Calculated properties

| Crystal | Space group | System | Method | Remark | Result |
|---|---|---|---|---|---|
| BiPbFr | Imm2 | - | r2SCAN shifted to the HSE06 gap+SOC | - | calculated absorption onset relative to the band gap 0.29 eV; photon energy at which the direct absorption coefficient reaches 10 μm⁻¹ 1.24 eV; coefficient of direct absorption for 589 nm light 56 per μm; photovoltaic efficiency limit of a 0.5 μm film from direct optical transitions 18.4 % |
| TiLi<sub>2</sub>O<sub>3</sub> | Cmmm | on the lattice of Li2ZrO3 | HSE06 hybrid DFT | without LO-TO splitting | highest Γ-point phonon frequency 617 cm⁻¹ |